DFT results

G₀W₀@HSE06 predicts that CdBeS$_{2}$ (cadmium beryllium sulfide) in Pna2$_{1}$, #33 has a minimum direct G0W0 band gap (HSE06 starting point) of 4.27 eV and a minimum direct gap minus fundamental gap (G0W0 on HSE06) of 0.00 eV.